| Crystal | Method | Remark | Result |
|---|---|---|---|
| SrGd₂O₄ (100) covered by ZrSiO₄ (100) | r²SCAN+rVV10 | - | work of separation 1.14 J m⁻²; shortest nearest-neighbor distance across the interface 2.09 Å; potential step due to the interface dipole 2.84 eV |
| bilayer TaNi2S2 | r²SCAN+rVV10 | this method failed a lab check: work of separation | work of separation 0.383 J m⁻² |